Computed values

Calculations on Au2Se3Ti (Imm2, orthorhombic) with MACE-MPA-0 (machine-learned potential) yield a volume of the conventional unit cell (Z = 2) of 310.1 Å³.

Calculations on pyrite-type RuS2 with DFT-PBEsol yield a conventional cell volume (12 atoms) of 173.6 Å³.

With DFT-PBEsol, we obtain for As5Ga6Sb (Cm, monoclinic) a cell volume (Z = 2) of 566.6 Å³ and a volume per atom of 23.61 Å³.

Calculations on Ca2Cd3Si (R-3m) with DFT-PBE yield a volume of the conventional unit cell (hexagonal axes, 18 atoms) of 433.9 Å³.

With DFT-PBEsol, we obtain for rock-salt CGe a unit-cell volume (Z = 4) of 81.96 Å³.

With r²SCAN+rVV10, we obtain for Ba2Sn3S8 (C2/m) a unit-cell volume (26 atoms) of 711.9 Å³.

Calculations on Au3Rb4 (I-43d, cubic) with DFT-r2SCAN yield a cell volume (Z = 4) of 1105 Å³.

Calculations on Co2Ni2SiGe3 (Pm) with PET-OMat-S (machine-learned potential) yield a cell volume of 104.9 Å³, a number of formula units Z of 1 and a volume per atom of 13.11 Å³.

With MACE-MPA-0+D3(BJ) (machine-learned potential), we obtain for Ga4MgO8Zn (Amm2, orthorhombic) a unit cell volume of 268.4 Å³, a number of formula units Z of 2 and a volume per atom of 9.585 Å³.

Calculations on AlNb2Ru2 (C2/m, monoclinic) with DFT-r2SCAN yield a unit cell volume (10 atoms) of 163.1 Å³ and a volume per atom of 16.31 Å³.

With DFT-r2SCAN, we obtain for Zr4GeO10 (Immm) a volume of the conventional unit cell (Z = 2) of 318.6 Å³.

With rev-vdW-DF2, we obtain for AlB5N6 (Amm2, orthorhombic) a cell volume V of 237.4 Å³ and a number of formula units Z of 2.